Computed values

compound & theory & remark & refractive index at 1550 nm \\
\hline
amorphous Se$_{0.77}$Si$_{0.23}$ & r²SCAN with HSE06's shift & a learned potential made the glass & 2.257 \\
amorphous Ge30Si16S27Se27 & r²SCAN with HSE06's shift & a learned potential made the glass & 2.744 \\
amorphous Sb$_{0.58}$Te$_{0.42}$ & r²SCAN with HSE06's shift & a learned potential made the glass & 5.637 \\
amorphous S$_{0.55}$Ge$_{0.29}$As$_{0.16}$ & r²SCAN with HSE06's shift & a learned potential made the glass & 2.471 \\
amorphous Te$_{0.85}$Ge$_{0.15}$ & r²SCAN with HSE06's shift & a learned potential made the glass & 4.587 \\
amorphous Sb53Te27Se20 & r²SCAN with HSE06's shift & a learned potential made the glass & 5.039 \\